First-principles data

amorphous Lu0.8Hf0.2O1.6/GaN insulator-semiconductor interface by r2SCAN with hybrid band edges (remark: a learned potential made the glass; this method failed a lab check: barrier for electrons) => conduction band offset (barrier for electrons) 1.299 eV
La3Sn7 contact on AlSb(001) by r2SCAN with HSE06 band edges (remark: this method failed its lab check) => Schottky barrier height for electrons 0.45 eV, Schottky barrier height for holes 1.12 eV
Mo(110)/HfO2(111) (baddeleyite structure) by r2SCAN+rVV10 with HSE06 band edges => Schottky barrier height for electrons 1.51 eV
NiGa contact on GaSb(001) by r2SCAN with HSE06 band edges (remark: this method failed a lab check: a barrier's change between two contacts on one III–V crystal; this method failed a lab check: a barrier's change between two nitrides or other such compounds on Si or Ge) => Schottky barrier height for electrons 0.42 eV, Schottky barrier height for holes 0.12 eV
monolayer GaTe on RhTe2 by r2SCAN+rVV10 with HSE06 band edges (remark: this method failed a lab check: a barrier's change between two contacts, against spectra) => Schottky barrier height for electrons 1.035 eV, Schottky barrier height for holes 1.088 eV
Nb3Au contact on AlN(000-1) by r2SCAN with HSE06 band edges (remark: this method failed its lab check) => Schottky barrier height for electrons 2.03 eV, Schottky barrier height for holes 3.58 eV
Ta2C contact on Ge(110) by r2SCAN with HSE06 band edges (remark: this method failed its lab check) => Schottky barrier height for electrons 0.29 eV, Schottky barrier height for holes 0.37 eV
AlInP2(100) [zincblende (110)] contacted by Ag(110) by r2SCAN+rVV10 with HSE06 band edges (remark: this method failed a lab check: a barrier's change between two metals on one substrate) => Schottky barrier height for electrons 1.26 eV, Schottky barrier height for holes 0.927 eV
Bi2MoO6(100) contacted by HfRu(110) by r2SCAN+rVV10 with HSE06 band edges (remark: this method failed a lab check: a barrier's change between two metals on one substrate) => Schottky barrier height for electrons 0.26 eV, Schottky barrier height for holes 2.78 eV
CuZn(110)/ZnWO4(010) (wolframite type) by r2SCAN+rVV10 with HSE06 band edges => Schottky barrier height for electrons 0.77 eV
Ca5P3O12F(0001) contacted by TaB2(0001) by r2SCAN+rVV10 with HSE06 band edges (remark: this method failed a lab check: a barrier's change between two metals on one substrate) => Schottky barrier height for electrons 3.27 eV, Schottky barrier height for holes 4.27 eV
ScGa3 contact on SiGe(001) by r2SCAN with HSE06 band edges (remark: this method failed its lab check) => Schottky barrier height for electrons 0.46 eV, Schottky barrier height for holes 0.57 eV
Ti2Pd contact on β-Ga2O3(001) by r2SCAN with HSE06 band edges (remark: this method failed its lab check) => Schottky barrier height for electrons -0.21 eV, Schottky barrier height for holes 4.40 eV
NbZn3 contact on 3C-SiC(001) by r2SCAN with HSE06 band edges (remark: this method failed its lab check) => Schottky barrier height for electrons 0.52 eV, Schottky barrier height for holes 1.70 eV
CaAg contact on AlN(10-10) by r2SCAN with HSE06 band edges (remark: this method failed its lab check) => Schottky barrier height for electrons 2.37 eV, Schottky barrier height for holes 3.24 eV
InGaSb2(100) [zincblende (110)] contacted by CoSi(110) by r2SCAN+rVV10 with HSE06 band edges (remark: this method failed a lab check: a barrier's change between two metals on one substrate) => Schottky barrier height for electrons -0.08 eV, Schottky barrier height for holes 0.20 eV
ZrPt3 contact on GaAs(110) by r2SCAN with HSE06 band edges (remark: this method failed its lab check) => Schottky barrier height for electrons 0.41 eV, Schottky barrier height for holes 0.81 eV
NiSi2 contact on Cd2SeTe(110) by r2SCAN with HSE06 band edges (remark: this method failed a lab check: a barrier's change between two contacts on one III–V crystal; this method failed a lab check: a barrier's change between two nitrides or other such compounds on Si or Ge) => Schottky barrier height for electrons 0.0742 eV, Schottky barrier height for holes 1.02 eV
AgCl(100) contacted by cubic TaN(100) by r2SCAN+rVV10 with HSE06 band edges (remark: this method failed a lab check: a barrier's change between two metals on one substrate) => Schottky barrier height for electrons 0.90 eV, Schottky barrier height for holes 1.46 eV
Ir contact on BAs(110) by r2SCAN with HSE06 band edges (remark: this method failed a lab check: a barrier's change between two contacts on one III–V crystal; this method failed a lab check: a barrier's change between two nitrides or other such compounds on Si or Ge) => Schottky barrier height for electrons 1.38 eV, Schottky barrier height for holes 0.38 eV
Sr contact on CdTe(110) by r2SCAN with HSE06 band edges (remark: this method failed a lab check: a barrier's change between two contacts on one III–V crystal; this method failed a lab check: a barrier's change between two nitrides or other such compounds on Si or Ge) => Schottky barrier height for electrons -0.20 eV, Schottky barrier height for holes 1.45 eV
Pm-3m FeCo(110) on R-3m CuAlO2(01-12) by r2SCAN+rVV10 with HSE06 band edges (remark: this method failed a lab check: a barrier's change between two metals on one substrate) => Schottky barrier height for electrons 1.55 eV, Schottky barrier height for holes 1.94 eV
TeO3(12-32) contacted by bcc W(100) by r2SCAN+rVV10 with HSE06 band edges (remark: this method failed a lab check: a barrier's change between two metals on one substrate) => Schottky barrier height for electrons -0.0277 eV, Schottky barrier height for holes 3.17 eV
Sn(101)/ML α-In2Se3 (octahedral In down) junction by r2SCAN+rVV10 with HSE06 band edges (remark: this method failed a lab check: a barrier's change between two contacts, against spectra) => Schottky barrier height for electrons -0.458 eV, Schottky barrier height for holes 1.996 eV
Rh(111)/La2O3(0001) (A-type sesquioxide type) by r2SCAN+rVV10 with HSE06 band edges => Schottky barrier height for electrons 2.84 eV
PtSi contact on c-BN(001) by r2SCAN with HSE06 band edges (remark: this method failed its lab check) => Schottky barrier height for electrons 3.33 eV, Schottky barrier height for holes 2.45 eV
SrCO3(100) contacted by PdCoO2(0001) by r2SCAN+rVV10 with HSE06 band edges (remark: this method failed a lab check: a barrier's change between two metals on one substrate) => Schottky barrier height for electrons 2.75 eV, Schottky barrier height for holes 3.65 eV
Mg2SiO4(101) contacted by CoGe2(110) by r2SCAN+rVV10 with HSE06 band edges (remark: this method failed a lab check: a barrier's change between two metals on one substrate) => Schottky barrier height for electrons 3.50 eV, Schottky barrier height for holes 3.28 eV
amorphous Y0.8Hf0.2O1.16N0.29/GaN insulator-semiconductor interface by r2SCAN with hybrid band edges (remark: a learned potential made the glass; this method failed a lab check: barrier for electrons) => conduction band offset (barrier for electrons) 1.428 eV
MoRh3 on c-BN(001) by r2SCAN with HSE06 band edges (remark: this method failed its lab check) => Schottky barrier height for electrons 3.66 eV, Schottky barrier height for holes 2.12 eV
CaAl4O7(11-1) contacted by In(110) by r2SCAN+rVV10 with HSE06 band edges (remark: this method failed a lab check: a barrier's change between two metals on one substrate) => Schottky barrier height for electrons 2.03 eV, Schottky barrier height for holes 3.85 eV
S in place of Si at the interface of CoSi2(001) on Si(001), sevenfold, 1.69×10¹⁴ per cm² by HSE (remark: another sort of site lies lower; a lone dopant may differ; an idealized interface; the same calculation in r2SCAN failed its lab check) => n-type Schottky barrier ΦBn 0.50 eV, Schottky barrier height to p-type material, φBp 0.65 eV